Computed values

Q: What does r2SCAN+rVV10 give for cubic TmMg(100) on β′-NbRu(111)?
A: The ideal work of separation is 4.44 J m⁻², the shortest nearest-neighbor distance across the interface is 2.60 angstrom and the V$_{CPD}$ is -1.27 eV.

Q: What does r2SCAN with HSE06 band edges give for the point defect $\mathrm{Ge_{B}}$ in stillwellite-type barium borophosphate (remark: further charges may be stable)?
A: The E$_{ZPL}$ (hole capture, initial charge 0) is 3.85 eV, the lattice reorganization energy λ (h⁺ capture, initial q = 0) is 2.59 eV, the avg. phonon energy (h⁺ capture at q = 0) is 50 meV and the HR factor S, lower limit (h⁺ capture, charge state 0) is 52.1.

Task: estimate the r2SCAN+SOC result for YPt3B2 in P6/mmm (on the lattice of YRu3B2).
Answer: electronic DOS in a window of about ±0.2 eV centered on the Fermi energy 0.586 states/eV per atom

Task: estimate the r²SCAN result for monoclinic CrRaTeO$_{6}$ in C2.
Answer: DOS effective mass m$_{d}$* of the conduction band 15 m₀, effective conduction band density of states (300 K) 1.5e+21 cm^-3, energy separation to the next conduction band of the same spin 1.31 eV, hole effective mass 6.6 m₀, hole density-of-states effective mass 7.1 m₀ and hole effective density of states (Nv) at room temperature 4.8e+20 cm^-3

Q: What does r2SCAN+U give for trigonal CrMgAgCl$_{6}$ in P$\bar{3}$1c?
A: The in-plane electron effective mass m*$_{ab}$ is 5.9 m₀ and the electron effective mass along the c axis is 2.6 m₀.

Q: What does a dielectric-dependent hybrid + spin-orbit coupling give for the LaScO$_{3}$/LaSc$_{0.25}$In$_{0.75}$O$_{3}$ heterojunction, pseudomorphic on LaSc$_{0.25}$In$_{0.75}$O$_{3}$(001)?
A: The ΔE$_{v}$ (first layer relative to the second layer) is -0.098 eV, the calculated bandgap of the first layer is 6.090 eV and the calculated bandgap of the second layer is 5.433 eV.

Task: estimate the r²SCAN result for tetragonal Sn$_{3}$Rh$_{4}$La$_{2}$As in P$\bar{4}$m2.
Answer: modulus of the arsenic nuclear quadrupole coupling e²Qq/h 59.2 MHz and highest As NQR frequency 29.6 MHz

Q: What does HSE06 give for orthorhombic V$_{3}$SrO$_{7}$(101) surface in Pmmn (terminated by O (out of VO) over 2 O, Sr, V (out of VO) and 2 O, from the bulk band edges)?
A: The valence band maximum below the vacuum level is 6.5 eV.

Task: estimate the r2SCAN+rVV10 result for rhombohedral Rb$_{5}$Fr$_{3}$H$_{8}$ in R$\bar{3}$m.
Answer: in-plane electron effective mass m*$_{ab}$ 0.47 m₀ and electron effective mass along the c axis 0.57 m₀

Task: estimate the r2SCAN+rVV10 result for orthorhombic CdAgKSe$_{2}$ in Cmme.
Answer: electric field gradient V$_{zz}$ at Cd 4.50 ×10²¹ V/m², η$_{Q}$(Cd) 0.96, electric field gradient V$_{zz}$ at Se 9.61 ×10²¹ V/m² and η$_{Q}$(Se) 0.63

Q: What does derived from HSE06 and from an estimate of the branch point (r2SCAN) give for tetragonal Zn$_{3}$MgSe$_{4}$ in I$\bar{4}$2m?
A: The shifted branch-point energy relative to the conduction band minimum is -0.924 eV.

Q: What does PBEsol give for orthorhombic PdLa in Pnma?
A: The volume per atom is 24 Å³/atom.

Q: What does r²SCAN give for trigonal Yb$_{2}$TeO$_{6}$ in P321?
A: The Yb 5d electron count per atom (filled states) is 1.1, the normalized first moment of the occupied Yb 5d projected density of states about the VBM is -3.13 eV, the Yb 4f electron count per atom (filled states) is 13, the normalized first moment of the occupied Yb 4f projected density of states about the VBM is -1.40 eV, the Te 5s electron count per atom (filled states) is 0.7 and the normalized first moment of the occupied Te 5s projected density of states about the VBM is -9.33 eV.

Q: What does r2SCAN with hybrid band edges give for the amorphous Si$_{0.8}$Be$_{0.2}$O$_{1.8}$–GaN interface (remark: a learned potential made the glass)?
A: The valence band offset (hole barrier) is 1.857 eV.

Q: What does r²SCAN give for monoclinic Cu$_{2}$LuO$_{4}$ in C2/c?
A: The electron effective mass m* is 1.20 m₀.

Q: What does r²SCAN give for tetragonal Al$_{8}$Ag$_{4}$CaSi in P4mm?
A: The resistivity × MFP, worst axis is 39.7 ×10⁻¹⁶ Ω m².

Q: What does r²SCAN give for Ho2Mo2C3 in C2/m?
A: The interband part of Im ε(ω) at a photon energy of 0.5 eV is 35, the interband part of Im ε(ω) at a photon energy of 0.75 eV is 35, the interband part of Im ε(ω) at a photon energy of 1 eV is 24, the interband part of Im ε(ω) at a photon energy of 1.25 eV is 25, the interband part of Im ε(ω) at a photon energy of 1.5 eV is 18 and the interband part of Im ε(ω) at a photon energy of 2 eV is 13.

Q: What does r²SCAN give for monoclinic Zn$_{3}$Ag$_{2}$F$_{8}$ in C2/m?
A: The hole eff. mass (17° from [101]) is 2.2 m₀ and the hole eff. mass (b direction) is 13 m₀.

Q: What does HSE06 give for orthorhombic CuLa$_{2}$RbS$_{4}$ in Cmcm?
A: The calculated bandgap is 2.0 eV.

Q: What does r2SCAN shifted to the HSE06 gap give for tetragonal Sn$_{2}$ZnBeAs$_{4}$ in I$\bar{4}$?
A: The refractive index perpendicular to the c axis at 589 nm is 4.19 and the refractive index at 589 nm for light polarized along c is 4.10.

Q: What does r²SCAN give for tetragonal SnGaAg$_{6}$ in P4/mmm?
A: The dip position in the reflection spectrum is 470 nm and the reflectance R(λ$_{dip}$) is 53 %.

Task: estimate the r2SCAN+rVV10 result for monoclinic C$_{16}$H$_{14}$N$_{8}$S$_{2}$ in P2$_{1}$/c.
Answer: electric field gradient V$_{zz}$ at S -23.9 ×10²¹ V/m², η$_{Q}$(S) 0.81, modulus of the sulfur nuclear quadrupole coupling e²Qq/h 40.0 MHz and highest S NQR frequency 22.1 MHz

Task: estimate the r2SCAN+DMFT on the frontier bands at 600 K with U = 3.6 eV and J = 0.47 eV result for VO2 in P21/c (u: 3.6, j: 0.47, bands: r2scan, kelvin: 600).
Answer: instantaneous local moment √⟨m_z²⟩ from DMFT for the frontier bands 1 Bohr magnetons

Q: What does r²SCAN give for tetragonal Ir$_{2}$Mg$_{4}$Sr in P4$_{2}$/mnm?
A: The elastic stiffness C11 is 88.9 GPa, the elastic stiffness C12 is 55.8 GPa, the elastic stiffness C13 is 55.3 GPa, the elastic stiffness C33 is 118 GPa, the elastic stiffness C44 is 42.4 GPa and the elastic stiffness C66 is 29.4 GPa.